crystal & symmetry & functional & B/G & compressional wave velocity [km s⁻¹] & S-wave velocity V$_{S}$ [km s⁻¹] & Debye sound velocity v$_{D}$ [km s⁻¹] & Debye temperature [K] & glass limit of κ$_{lat}$ [W/(m K)] \\
\hline
magnesium manganese fluoride (MgMn$_{2}$F$_{6}$) & R$\bar{3}$ & r2SCAN+U & 1.31 & 3.51 & 2.16 & 2.38 & 287 & 0.71 \\
C$_{2}$H$_{4}$Ba$_{2}$F$_{2}$O$_{6}$S$_{2}$ & P2$_{1}$/c & r2SCAN+rVV10 & 2.38 & 4.34 & 2.25 & 2.52 & 320 & 0.90 \\